DFT results

compound & space group & method & result \\
\hline
Hf1 Mg1 Sc1 Zr3 & P2$_1$/m & r²SCAN & N(E$_F$) with SOC 0.82 per eV per atom; cohesive energy E$_c$ including the spin-orbit interaction 4.69 eV atom⁻¹ \\
Ga8 Pt1 Zr2 & P4/mmm & r²SCAN & N(E$_F$) with SOC 0.31 per eV per atom \\
Au4 Ba2 In3 Mg1 & P$\bar{4}$m2 & r²SCAN & N(E$_F$) with SOC 0.66 per eV per atom \\
Ba3LaIr2O9 & C2/c & r²SCAN & N(E$_F$) with SOC 0.33 per eV per atom \\
Sr4AlSn3 & Pmm2 & r²SCAN & N(E$_F$) with SOC 0.27 per eV per atom \\
Sn3 Sr2 & Immm & r²SCAN & N(E$_F$) with SOC 0.47 per eV per atom \\
Bi1 Ca1 Cr2 O8 & I$\bar{4}$m2 & r²SCAN & N(E$_F$) with SOC 0.26 per eV per atom \\
Hf1 P2 & Pnma & r²SCAN & N(E$_F$) with SOC 0.11 per eV per atom; cohesive energy E$_c$ including the spin-orbit interaction 5.27 eV atom⁻¹ \\
Mn2CuSb3 & P-4m2 & r²SCAN & N(E$_F$) with SOC 0.51 per eV per atom \\
LaSc2Au3 & P4/mmm & r²SCAN & N(E$_F$) with SOC 0.65 per eV per atom \\
Co2 Mg2 Sn1 & P4/mbm & r²SCAN & N(E$_F$) with SOC 0.71 per eV per atom \\
Ca2 Ge3 Ir4 Sn1 & P$\bar{4}$m2 & r²SCAN & N(E$_F$) with SOC 0.39 per eV per atom \\